{"formula": "MgCrP₂O₇", "sg": "P2₁/c, monoclinic", "xc": "r2SCAN+U", "ΔE to next VB (same spin) [eV]": 0.00}
{"formula": "AgAsSeO₆", "sg": "P312, trigonal", "xc": "r2SCAN", "rms vibrational amplitude of silver along a single axis at T = 298 K [Å]": 0.123, "rms vibrational amplitude of arsenic along a single axis at T = 298 K [Å]": 0.076, "rms vibrational amplitude of selenium along a single axis at T = 298 K [Å]": 0.074, "rms vibrational amplitude of oxygen along a single axis at T = 298 K [Å]": 0.088}
{"formula": "SrAtF", "sg": "P4/nmm, tetragonal", "xc": "r2SCAN+rVV10", "valence-band separation Ev1 − Ev2 [eV]": 0.00}
{"formula": "potassium plumbate (K₂PbO₃)", "sg": "Cmc2₁, orthorhombic", "xc": "r2SCAN", "enthalpy of formation [eV atom⁻¹]": -1.37}